First-principles data

Crystal; Space group; Method; Result
Ag₃₂Sn₇RuSe₃₂; Cm; r²SCAN+rVV10; conventional cell volume (144 atoms) 3465 Å³
CoPSe; P2₁/c; r²SCAN+rVV10; "cell volume V 176.9 Å³; number of formula units Z 4"
VTaC₂; R3̄m; r²SCAN+SOC; unit cell volume (hexagonal axes, 12 atoms) 120.8 Å³
Sn₂Se₃S; Fmm2; vdW-DF-C09; "conventional cell volume 601.3 Å³; number of formula units Z 4"
Ba₂HfTaO₆; Fm3̄m; r²SCAN+rVV10; volume of the conventional unit cell (Z = 4) 560.0 Å³
ScRuP; P-62m; DFT (PBE); cell volume (9 atoms) 135.2 Å³
BaCdSnTe₄; I4̄; r2SCAN meta-GGA; "cell volume 551.3 Å³; number of formula units Z 2; volume per atom 39.38 Å³"
Mn₇OF₁₈; P1̄; r²SCAN+U+rVV10; "unit cell volume 1018 Å³; number of atoms in the cell 52; volume per atom 19.57 Å³"
YLiO₂; R3̄m; MACE-MPA-0 (machine-learned potential); "unit-cell volume (hexagonal axes) 186.3 Å³; number of atoms in the cell 12"
WCSi; I4mm; revPBE; unit-cell volume (6 atoms) 74.72 Å³
CuGe2Sb3; Imm2; PET-MAD-S 1.6 (machine-learned potential); "cell volume 334.6 Å³; number of atoms in the cell 12"
TaMo₃Ni₂; Fmm2; HISS; "unit cell volume 337.2 Å³; number of formula units Z 4; volume per atom 14.05 Å³"